Computed values

Task: estimate the HSE06 with spin–orbit coupling result for electrons in PbV2O6 (C2/m) (remark: The electrons are so heavy that they may hop rather than move in bands, which the calculation assumes).
Answer: 300 K Seebeck coefficient when doped to 1e+18 carriers per cubic centimeter -773 uV/K, 300 K Seebeck coefficient when doped to 1e+19 carriers per cubic centimeter -575 uV/K, 300 K Seebeck coefficient when doped to 1e+20 carriers per cubic centimeter -377 uV/K and 300 K Seebeck coefficient when doped to 1e+21 carriers per cubic centimeter -186 uV/K

Task: estimate the r2SCAN with spin–orbit coupling result for holes in PrOBr (P4/nmm).
Answer: 300 K Seebeck coefficient when doped to 1e+18 carriers per cubic centimeter 639 uV/K, 300 K Seebeck coefficient when doped to 1e+19 carriers per cubic centimeter 443 uV/K, 300 K Seebeck coefficient when doped to 1e+20 carriers per cubic centimeter 258 uV/K and 300 K Seebeck coefficient when doped to 1e+21 carriers per cubic centimeter 103 uV/K

Task: estimate the HSE06 with spin–orbit coupling result for electrons in ZnSbF7 (Imma).
Answer: 300 K Seebeck coefficient when doped to 1e+18 carriers per cubic centimeter -450 uV/K, 300 K Seebeck coefficient when doped to 1e+19 carriers per cubic centimeter -256 uV/K, 300 K Seebeck coefficient when doped to 1e+20 carriers per cubic centimeter -94 uV/K and 300 K Seebeck coefficient when doped to 1e+21 carriers per cubic centimeter -24 uV/K

Task: estimate the r2SCAN with spin–orbit coupling result for electrons in AgHg2GaS4 (I-42m) (remark: The undoped crystal's own electrons and holes change the coefficient by 10 μV/K or more up to 10¹⁸ per cm³ at 900 K, and the second set's often at heavier doping and lower temperature too. Those values hang on the gap, and on giving electrons and holes the same relaxation time. r2SCAN usually makes a gap too narrow. HSE06 gives these bands a gap of 1.20 eV).
Answer: 300 K Seebeck coefficient when doped to 1e+18 carriers per cubic centimeter -196 uV/K and 300 K Seebeck coefficient when doped to 1e+19 carriers per cubic centimeter -66 uV/K

Task: estimate the HSE06 with spin–orbit coupling result for electrons in α-HfW2O8.
Answer: 300 K Seebeck coefficient when doped to 1e+18 carriers per cubic centimeter -730 uV/K, 300 K Seebeck coefficient when doped to 1e+19 carriers per cubic centimeter -531 uV/K, 300 K Seebeck coefficient when doped to 1e+20 carriers per cubic centimeter -333 uV/K and 300 K Seebeck coefficient when doped to 1e+21 carriers per cubic centimeter -132 uV/K

Q: What does HSE06 with spin–orbit coupling give for electrons in Ag2InGaO4 (P-3m1)?
A: The 300 K Seebeck coefficient when doped to 1e+18 carriers per cubic centimeter is -356 uV/K, the 300 K Seebeck coefficient when doped to 1e+19 carriers per cubic centimeter is -171 uV/K and the 300 K Seebeck coefficient when doped to 1e+20 carriers per cubic centimeter is -49 uV/K.

Task: estimate the r2SCAN with spin–orbit coupling result for electrons in Sr2SiS4 (P21/m).
Answer: 300 K Seebeck coefficient when doped to 1e+18 carriers per cubic centimeter -493 uV/K, 300 K Seebeck coefficient when doped to 1e+19 carriers per cubic centimeter -297 uV/K, 300 K Seebeck coefficient when doped to 1e+20 carriers per cubic centimeter -122 uV/K and 300 K Seebeck coefficient when doped to 1e+21 carriers per cubic centimeter -34 uV/K

Q: What does r2SCAN with spin–orbit coupling give for holes in Bi6O8S (R-3)?
A: The 300 K Seebeck coefficient when doped to 1e+18 carriers per cubic centimeter is 682 uV/K, the 300 K Seebeck coefficient when doped to 1e+19 carriers per cubic centimeter is 485 uV/K, the 300 K Seebeck coefficient when doped to 1e+20 carriers per cubic centimeter is 294 uV/K and the 300 K Seebeck coefficient when doped to 1e+21 carriers per cubic centimeter is 127 uV/K.

Task: estimate the r2SCAN with spin–orbit coupling result for electrons in TlHoSe2 (R-3m).
Answer: 300 K Seebeck coefficient when doped to 1e+18 carriers per cubic centimeter -629 uV/K, 300 K Seebeck coefficient when doped to 1e+19 carriers per cubic centimeter -431 uV/K, 300 K Seebeck coefficient when doped to 1e+20 carriers per cubic centimeter -238 uV/K and 300 K Seebeck coefficient when doped to 1e+21 carriers per cubic centimeter -90 uV/K

Q: What does r2SCAN with spin–orbit coupling give for electrons in PbFCl-type NdSeF?
A: The 300 K Seebeck coefficient when doped to 1e+18 carriers per cubic centimeter is -391 uV/K, the 300 K Seebeck coefficient when doped to 1e+19 carriers per cubic centimeter is -201 uV/K and the 300 K Seebeck coefficient when doped to 1e+20 carriers per cubic centimeter is -62 uV/K.

Task: estimate the r2SCAN with spin–orbit coupling result for holes in Al5P3S3 (Pmm2).
Answer: 300 K Seebeck coefficient when doped to 1e+18 carriers per cubic centimeter 637 uV/K, 300 K Seebeck coefficient when doped to 1e+19 carriers per cubic centimeter 439 uV/K, 300 K Seebeck coefficient when doped to 1e+20 carriers per cubic centimeter 242 uV/K and 300 K Seebeck coefficient when doped to 1e+21 carriers per cubic centimeter 49 uV/K

Q: What does r2SCAN with spin–orbit coupling give for electrons in AgCdInS3 (Cm) (remark: The undoped crystal's own electrons and holes change the coefficient by 10 μV/K or more up to 10¹⁸ per cm³ at 900 K, and the second set's often at heavier doping and lower temperature too. Those values hang on the gap, and on giving electrons and holes the same relaxation time. r2SCAN usually makes a gap too narrow. HSE06 gives these bands a gap of 1.25 eV)?
A: The 300 K Seebeck coefficient when doped to 1e+18 carriers per cubic centimeter is -244 uV/K, the 300 K Seebeck coefficient when doped to 1e+19 carriers per cubic centimeter is -90 uV/K and the 300 K Seebeck coefficient when doped to 1e+20 carriers per cubic centimeter is -27 uV/K.

Task: estimate the HSE06 with spin–orbit coupling result for holes in Ba5Bi2O2 (C2/m).
Answer: 300 K Seebeck coefficient when doped to 1e+18 carriers per cubic centimeter 571 uV/K, 300 K Seebeck coefficient when doped to 1e+19 carriers per cubic centimeter 378 uV/K, 300 K Seebeck coefficient when doped to 1e+20 carriers per cubic centimeter 212 uV/K and 300 K Seebeck coefficient when doped to 1e+21 carriers per cubic centimeter 74 uV/K

Task: estimate the HSE06 with spin–orbit coupling result for holes in NaNbN2 (R-3m).
Answer: 300 K Seebeck coefficient when doped to 1e+18 carriers per cubic centimeter 506 uV/K, 300 K Seebeck coefficient when doped to 1e+19 carriers per cubic centimeter 314 uV/K, 300 K Seebeck coefficient when doped to 1e+20 carriers per cubic centimeter 150 uV/K and 300 K Seebeck coefficient when doped to 1e+21 carriers per cubic centimeter 56 uV/K

Task: estimate the HSE06 with spin–orbit coupling result for electrons in HfSeS (P3m1).
Answer: 300 K Seebeck coefficient when doped to 1e+18 carriers per cubic centimeter -596 uV/K, 300 K Seebeck coefficient when doped to 1e+19 carriers per cubic centimeter -399 uV/K, 300 K Seebeck coefficient when doped to 1e+20 carriers per cubic centimeter -212 uV/K and 300 K Seebeck coefficient when doped to 1e+21 carriers per cubic centimeter -80 uV/K

Task: estimate the r2SCAN with spin–orbit coupling result for electrons in Mg5CdS6 (C2/m).
Answer: 300 K Seebeck coefficient when doped to 1e+18 carriers per cubic centimeter -460 uV/K, 300 K Seebeck coefficient when doped to 1e+19 carriers per cubic centimeter -267 uV/K, 300 K Seebeck coefficient when doped to 1e+20 carriers per cubic centimeter -103 uV/K and 300 K Seebeck coefficient when doped to 1e+21 carriers per cubic centimeter -24 uV/K

Q: What does r2SCAN with spin–orbit coupling give for electrons in LiGa(NH2)4 (P21)?
A: The 300 K Seebeck coefficient when doped to 1e+18 carriers per cubic centimeter is -394 uV/K, the 300 K Seebeck coefficient when doped to 1e+19 carriers per cubic centimeter is -204 uV/K and the 300 K Seebeck coefficient when doped to 1e+20 carriers per cubic centimeter is -64 uV/K.

Task: estimate the r2SCAN with spin–orbit coupling result for holes in Sb4Se3 (R-3m) (remark: The undoped crystal's own electrons and holes change the coefficient by 10 μV/K or more up to 10²⁰ per cm³ at 300 K, up to 10²⁰ at 600 K and up to 10²⁰ at 900 K, and the second set's often at heavier doping and lower temperature too. Those values, of which some even have their sign reversed, hang on the overlap, and on giving electrons and holes the same relaxation time. r2SCAN can close a real gap. HSE06 gives these bands no gap).
Answer: 300 K Seebeck coefficient when doped to 1e+18 carriers per cubic centimeter 37 uV/K, 300 K Seebeck coefficient when doped to 1e+19 carriers per cubic centimeter 35 uV/K and 300 K Seebeck coefficient when doped to 1e+20 carriers per cubic centimeter 20 uV/K

Q: What does r2SCAN with spin–orbit coupling give for holes in Sr2Sn(Se4)(OH)6·6H2O (P-1) (remark: The undoped crystal's own electrons and holes change the coefficient by 10 μV/K or more up to 10¹⁸ per cm³ at 600 K and up to 10¹⁹ at 900 K, and the second set's often at heavier doping and lower temperature too. Those values, of which some even have their sign reversed, hang on the gap, and on giving electrons and holes the same relaxation time. r2SCAN usually makes a gap too narrow. HSE06 gives these bands a gap of 1.45 eV)?
A: The 300 K Seebeck coefficient when doped to 1e+18 carriers per cubic centimeter is 640 uV/K, the 300 K Seebeck coefficient when doped to 1e+19 carriers per cubic centimeter is 442 uV/K, the 300 K Seebeck coefficient when doped to 1e+20 carriers per cubic centimeter is 247 uV/K and the 300 K Seebeck coefficient when doped to 1e+21 carriers per cubic centimeter is 80 uV/K.

Q: What does r2SCAN with spin–orbit coupling give for electrons in tetragonal SrSnO3 (I4/mcm)?
A: The 300 K Seebeck coefficient when doped to 1e+18 carriers per cubic centimeter is -341 uV/K, the 300 K Seebeck coefficient when doped to 1e+19 carriers per cubic centimeter is -158 uV/K and the 300 K Seebeck coefficient when doped to 1e+20 carriers per cubic centimeter is -44 uV/K.

Q: What does HSE06 with spin–orbit coupling give for holes in wurtsalt ZnZrN2 (P3m1)?
A: The 300 K Seebeck coefficient when doped to 1e+18 carriers per cubic centimeter is 503 uV/K, the 300 K Seebeck coefficient when doped to 1e+19 carriers per cubic centimeter is 310 uV/K, the 300 K Seebeck coefficient when doped to 1e+20 carriers per cubic centimeter is 141 uV/K and the 300 K Seebeck coefficient when doped to 1e+21 carriers per cubic centimeter is 45 uV/K.

Task: estimate the HSE06 with spin–orbit coupling result for holes in hexagonal ZrO (P-62m).
Answer: 300 K Seebeck coefficient when doped to 1e+18 carriers per cubic centimeter -9 uV/K, 300 K Seebeck coefficient when doped to 1e+19 carriers per cubic centimeter 4 uV/K, 300 K Seebeck coefficient when doped to 1e+20 carriers per cubic centimeter 63 uV/K and 300 K Seebeck coefficient when doped to 1e+21 carriers per cubic centimeter 28 uV/K

Q: What does HSE06 with spin–orbit coupling give for electrons in BaGa2O4 (P6322)?
A: The 300 K Seebeck coefficient when doped to 1e+18 carriers per cubic centimeter is -372 uV/K, the 300 K Seebeck coefficient when doped to 1e+19 carriers per cubic centimeter is -184 uV/K and the 300 K Seebeck coefficient when doped to 1e+20 carriers per cubic centimeter is -53 uV/K.

Q: What does r2SCAN with spin–orbit coupling give for holes in LaF3 (Pmmn)?
A: The 300 K Seebeck coefficient when doped to 1e+18 carriers per cubic centimeter is 693 uV/K, the 300 K Seebeck coefficient when doped to 1e+19 carriers per cubic centimeter is 495 uV/K, the 300 K Seebeck coefficient when doped to 1e+20 carriers per cubic centimeter is 301 uV/K and the 300 K Seebeck coefficient when doped to 1e+21 carriers per cubic centimeter is 137 uV/K.